Compound & Symmetry & Functional & Result & observed \\
\hline
Y$_2$Cr$_2$C$_3$ & C2/m, monoclinic & DFT-PBE & volumetric mass density 5.59 g cm⁻³; energy above the convex hull of competing phases -77 meV/atom; energy of cohesion 6.07 eV atom⁻¹; DOS at the Fermi level 0.69 per eV per atom & - \\
C15 ZrZn$_2$ & - & DFT-PBE & volumetric mass density 7.28 g cm⁻³; energy above the convex hull of competing phases -16 meV/atom; energy of cohesion 3.11 eV atom⁻¹; DOS at the Fermi level 0.62 per eV per atom & density 7.16 g/cm³ (cubic) \\
U$_3$Pt$_4$Ge$_4$ & Immm, orthorhombic & DFT-r2SCAN & volumetric mass density 14.10 g cm⁻³; energy above the convex hull of competing phases 69 meV/atom; energy of cohesion 5.71 eV atom⁻¹ & - \\
SrMnCl$_4$ & I4$_1$/a, tetragonal & r2SCAN+U+rVV10 & volumetric mass density 3.04 g cm⁻³; energy above the convex hull of competing phases 20 meV/atom & - \\
NaAu3S2 & R-3m & r2SCAN+rVV10 & volumetric mass density 7.45 g cm⁻³; energy above the convex hull of competing phases 50 meV/atom; energy of cohesion 3.48 eV atom⁻¹ & - \\
CsPbBiF$_6$ & P3m1, trigonal & DFT-r2SCAN & volumetric mass density 6.35 g cm⁻³; energy above the convex hull of competing phases 47 meV/atom; energy of cohesion 3.88 eV atom⁻¹ & - \\
Rb2WO4 & C2/m & r2SCAN+rVV10 & volumetric mass density 5.03 g cm⁻³; energy above the convex hull of competing phases -102 meV/atom; energy of cohesion 5.45 eV atom⁻¹ & - \\
MnFeCl$_4$ & P2$_1$2$_1$2, orthorhombic & DFT-r2SCAN & volumetric mass density 3.28 g cm⁻³; energy above the convex hull of competing phases 13 meV/atom; energy of cohesion 3.52 eV atom⁻¹ & - \\